DFT results

P3121 Se(10-10) on I4/mmm Dy2O2Te(103)
functional: r2SCAN+rVV10 with HSE06 band edges
remark: 4f levels left out
valence band offset (Se relative to Dy<sub>2</sub>O<sub>2</sub>Te): -0.34 eV
conduction band offset (Se relative to Dy<sub>2</sub>O<sub>2</sub>Te): -0.43 eV

CdZnTe<sub>2</sub>(100) [zincblende (110)] covered by HgCdTe<sub>2</sub>(001) [zincblende (100)]
functional: r2SCAN+rVV10 with HSE06 band edges
valence band offset (HgCdTe<sub>2</sub> relative to CdZnTe<sub>2</sub>): 0.0882 eV
conduction band offset (HgCdTe<sub>2</sub> relative to CdZnTe<sub>2</sub>): -1.01 eV

YTaO<sub>4</sub>(001) covered by YAlO<sub>3</sub>(001)
functional: r2SCAN+rVV10 with HSE06 band edges
valence band offset (YAlO<sub>3</sub> relative to YTaO<sub>4</sub>): 0.0943 eV
conduction band offset (YAlO<sub>3</sub> relative to YTaO<sub>4</sub>): 1.82 eV

P41212 SiO2(100) on I-42d ZnSnAs2(110)
functional: r2SCAN+rVV10 with HSE06 band edges
valence band offset (SiO<sub>2</sub> relative to ZnSnAs<sub>2</sub>): -3.42 eV
conduction band offset (SiO<sub>2</sub> relative to ZnSnAs<sub>2</sub>): 3.49 eV